First-principles data

DFT-r2SCAN gives CrFeIr6 (space group P4/mmm) a real permittivity ε′ at 633 nm of -9.1 and an imaginary part of the dielectric constant at a wavelength of 633 nm of 40. DFT-r2SCAN predicts that TiNb2Si2 (space group P4/mbm) has a real permittivity ε′ at 633 nm of -0.69 and an imaginary part of the dielectric constant at a wavelength of 633 nm of 22. DFT-r2SCAN predicts that LiMg₂In₃ (space group Cmmm) has a real permittivity ε′ at 633 nm of -16 and an imaginary part of the dielectric constant at a wavelength of 633 nm of 17. DFT-r2SCAN predicts that BaSr₂Ga₄ (space group Immm) has a real permittivity ε′ at 633 nm of -0.10 and an imaginary part of the dielectric constant at a wavelength of 633 nm of 14. r2SCAN+rVV10 gives AgS4 (space group C2/m) a real permittivity ε′ at 633 nm of 5.4 and an imaginary part of the dielectric constant at a wavelength of 633 nm of 2.1. r2SCAN+rVV10 predicts that TlOsOBr₄ (space group C2/m) has a real permittivity ε′ at 633 nm of 1.9 and an imaginary part of the dielectric constant at a wavelength of 633 nm of 3.0. r2SCAN+rVV10 gives C₆H₈FeN₁₀O₂S₂ (space group C2/c) a real permittivity ε′ at 633 nm of 4.5 and an imaginary part of the dielectric constant at a wavelength of 633 nm of 0.28. DFT-r2SCAN gives CaLa2In3 (space group P-3m1) a real permittivity ε′ at 633 nm of -4.6 and an imaginary part of the dielectric constant at a wavelength of 633 nm of 26. DFT-r2SCAN gives SrPd₈Cu₄ (space group I4/mmm) a real permittivity ε′ at 633 nm of -3.2 and an imaginary part of the dielectric constant at a wavelength of 633 nm of 19. DFT-r2SCAN gives vanadium (V) (space group Fddd) a real permittivity ε′ at 633 nm of -3.5 and an imaginary part of the dielectric constant at a wavelength of 633 nm of 28. DFT-r2SCAN gives Y₃RuIn₃Si₂ (space group P6̄2m) a real permittivity ε′ at 633 nm of 11 and an imaginary part of the dielectric constant at a wavelength of 633 nm of 18. DFT-r2SCAN predicts that SrCu4SbP2 (space group P4/mmm) has a real permittivity ε′ at 633 nm of -1.4 and an imaginary part of the dielectric constant at a wavelength of 633 nm of 7.6. DFT-r2SCAN predicts that SrAg₃Au (space group Cmcm) has a real permittivity ε′ at 633 nm of -9.0 and an imaginary part of the dielectric constant at a wavelength of 633 nm of 12. DFT-r2SCAN gives Nb₄CoAs (space group P4/mcc) a real permittivity ε′ at 633 nm of 5.5 and an imaginary part of the dielectric constant at a wavelength of 633 nm of 32. DFT-r2SCAN gives AgInGa₁₁ (space group C2/m) a real permittivity ε′ at 633 nm of -44 and an imaginary part of the dielectric constant at a wavelength of 633 nm of 28. DFT-r2SCAN predicts that Zr₁₀Ge₆C (space group P3̄1m) has a real permittivity ε′ at 633 nm of 9.1 and an imaginary part of the dielectric constant at a wavelength of 633 nm of 18. DFT-r2SCAN gives CaFe₃Si₂ (space group P6₃/mmc) a real permittivity ε′ at 633 nm of -4.6 and an imaginary part of the dielectric constant at a wavelength of 633 nm of 12. DFT-r2SCAN predicts that Hf4MoS (space group C2/m) has a real permittivity ε′ at 633 nm of 7.5 and an imaginary part of the dielectric constant at a wavelength of 633 nm of 24. DFT-r2SCAN gives ScZr₂P₃ (space group Pnma) a real permittivity ε′ at 633 nm of 3.2 and an imaginary part of the dielectric constant at a wavelength of 633 nm of 7.6. DFT-r2SCAN gives Ni3B (space group Pnma) a real permittivity ε′ at 633 nm of -8.6 and an imaginary part of the dielectric constant at a wavelength of 633 nm of 20. DFT-r2SCAN gives CrNiRhIr (space group Pmm2) a real permittivity ε′ at 633 nm of -11 and an imaginary part of the dielectric constant at a wavelength of 633 nm of 39. DFT-r2SCAN predicts that SrLa2Ir9 (space group R-3m) has a real permittivity ε′ at 633 nm of -5.9 and an imaginary part of the dielectric constant at a wavelength of 633 nm of 32. DFT-r2SCAN gives Ca₃Au₃Si (space group C2/m) a real permittivity ε′ at 633 nm of -4.1 and an imaginary part of the dielectric constant at a wavelength of 633 nm of 12. DFT-r2SCAN gives ordered Sr₀.₅Ca₀.₅CuGe (space group P3̄m1) a real permittivity ε′ at 633 nm of -4.6 and an imaginary part of the dielectric constant at a wavelength of 633 nm of 16. DFT-r2SCAN gives Zr₆CoPt₂ (space group Amm2) a real permittivity ε′ at 633 nm of -1.5 and an imaginary part of the dielectric constant at a wavelength of 633 nm of 22. DFT-r2SCAN gives La₂CuAl (space group Imm2) a real permittivity ε′ at 633 nm of -7.1 and an imaginary part of the dielectric constant at a wavelength of 633 nm of 20. DFT-r2SCAN predicts that Li₅Sr₂Ag₅ (space group Pmmm) has a real permittivity ε′ at 633 nm of -13 and an imaginary part of the dielectric constant at a wavelength of 633 nm of 6.3. DFT-r2SCAN predicts that ScZrFeNi (space group P4mm) has a real permittivity ε′ at 633 nm of -0.08 and an imaginary part of the dielectric constant at a wavelength of 633 nm of 17. DFT-r2SCAN gives Mg₃Ag₆In₂ (space group C2/m) a real permittivity ε′ at 633 nm of -11 and an imaginary part of the dielectric constant at a wavelength of 633 nm of 24. DFT-r2SCAN predicts that Y₄ON₃ (space group Pm3̄m) has a real permittivity ε′ at 633 nm of 0.72 and an imaginary part of the dielectric constant at a wavelength of 633 nm of 0.52. DFT-r2SCAN gives La₃Au₂Ge₄ (space group C2/m) a real permittivity ε′ at 633 nm of 2.5 and an imaginary part of the dielectric constant at a wavelength of 633 nm of 17. DFT-r2SCAN predicts that Zr₅In₂Ge₂ (space group Cmce) has a real permittivity ε′ at 633 nm of 4.2 and an imaginary part of the dielectric constant at a wavelength of 633 nm of 19.